Calculated properties

BeZn2S3 (No. 156) / DFT-PBEsol / C_P(T = 300 K): 128.46 J/(mol K) / standard entropy at 298.15 K: 149.10 J/(mol K) / n_avg (long-wavelength limit, mean over directions): 2.411 / birefringence Δn (n_e − n_o): 0.024
K (Im-3m), at 4 GPa / DFT-PBE / C_P(T = 300 K): 25.26 J/(mol K) / standard entropy at 298.15 K: 51.50 J/(mol K); vs measured: K (Im-3m) at ambient pressure: standard entropy = 15.2 cal/(mol K) (298 K, heat capacity integration); K (bcc, Im-3m) at ambient pressure: heat capacity = 29 J/(mol K) (298 K)
Ti3InN (No. 221) / DFT-PBEsol (remark: doubtful: differences from other cells or methods may come from unequal k-meshes, smearings or other settings) / C_P(T = 300 K): 107.40 J/(mol K) / standard entropy at 298.15 K: 126.15 J/(mol K)
Sn3PbTe4 (No. 221) / DFT-PBEsol / C_P(T = 300 K): 204.72 J/(mol K) / standard entropy at 298.15 K: 412.16 J/(mol K)